Calculated properties

crystal & space group & method & result \\
\hline
Sb$_4$S$_3$Te$_3$ & R3m, rhombohedral & MACE-MPA-0+D3(BJ) (machine-learned potential) & volume of the conventional unit cell (hexagonal axes) 826.3 Å³; number of formula units Z 3 \\
witherite (barium carbonate) & Pnma, orthorhombic & optB86b-vdW & volume of the conventional unit cell (Z = 4) 300.4 Å³ \\